Calculated properties

Tl3La2YS6 (C2/m) by r2SCAN+rVV10 => shortest Y–S bond length 2.76 Å, shortest La–S bond length 2.88 Å, shortest Tl–S bond length 3.20 Å
magnesium fluoride (Pbcn), temperature: 600 K by DFT (r2SCAN) => median heat-carrier MFP 7.3 nm, κ-weighted median phonon speed 3.4 km s⁻¹, τ_median of heat-conducting phonons 2.1 ps
potassium cerium neptunium telluride (K2CeNpTe4) (P2/m) by r2SCAN+rVV10 => E above hull 0.0 meV per atom, energy of cohesion 4.19 eV atom⁻¹, crystallographic density Dx 5.38 g/cc, DFT+SOC formation energy -1.502 eV atom⁻¹
YbPtZn (Pnma) by DFT (r2SCAN) => CIELAB lightness L* 80, CIELAB a* 1, b* 6, CIELAB chroma C* 6
Ag-Au-In compound AgAu4In (Cmmm) by DFT (r2SCAN) => resistivity–mean free path product along the worst axis 10.0 ×10⁻¹⁶ Ω m²
Y-Mg-Fe compound Y2MgFe2 (P4/mbm) by DFT (r2SCAN) => net magnetization 0.7 μ_B/atom
hafnium tantalum niobium carbide (Hf3Ta2NbC6) (P-3m1) by PET-OMAD-S (machine-learned potential) => wavenumber of the lowest-lying optical phonon at the Brillouin zone centre (negative if imaginary) 73.50 cm^-1
BaScS2F (P4/mmm), hole-type charge carriers by HSE06 + SOC => maximum S²σ/τ at 300 K 4.9 ×10¹⁰ W/(m K² s), maximum S²σ/τ at 600 K 20 ×10¹⁰ W/(m K² s), maximum S²σ/τ at 900 K 43 ×10¹⁰ W/(m K² s)